According to PBEsol, intermetallic SrYGa₄ (space group F4̄3m, No. 216) has a formation energy of -0.50 eV/atom. At the r2SCAN+rVV10 level, the magnesium aluminum selenide Mg₃Al₂Se₆ (space group R3, No. 146) shows a formation energy of -1.22 eV/atom. According to LDA, intermetallic W₂Ru₃Pt₃ (space group P6̄m2, No. 187) has a formation energy of -0.20 eV/atom. According to r2SCAN, the palladium boride PdB₃ (space group P3̄, No. 147) has a formation energy of -0.01 eV/atom. According to r2SCAN, the sodium strontium uranium sulfide Na₂SrUS₄ (space group I4̄m2, No. 119) has a formation energy of -1.86 eV/atom. According to r2SCAN+rVV10, the copper vanadium sulfide Cu₃VS₃ (space group P6₃/mmc, No. 194) has a formation energy of -0.30 eV/atom. At the r2SCANh level, indium(III) telluride (space group P6₁22, No. 178) shows a formation energy of -0.47 eV/atom. Experiment gives In2Te3 (F-43m) a formation enthalpy of -45.8 kcal/mol (298 K). At the MACE-MPA-0 (machine-learned potential) level, Zr2ScRu3 (space group Immm) shows a formation energy of -0.45 eV/atom. According to PET-MAD-S 1.6 (machine-learned potential), GaAl₂B₂N₅ (space group R3m, No. 160) has a formation energy of -1.00 eV/atom. According to r2SCAN+rVV10, Pb2Se5 (space group P21212) has a formation energy of -0.35 eV/atom. According to r2SCAN+rVV10, the mercury gold tin selenide HgAu₂SnSe₄ (space group I4̄, No. 82) has a formation energy of -0.12 eV/atom. At the MACE-MPA-0 (machine-learned potential) level, the silver thallium telluride AgTlTe (space group Cmcm, No. 63) (remark: doubtful: it relaxed to a cell whose proportions differ from the given one's by over 8%) shows a formation energy of -0.23 eV/atom. Experiment gives AgTlTe (Pnma) a formation enthalpy of -62.8 kJ/mol (298 K, EMF).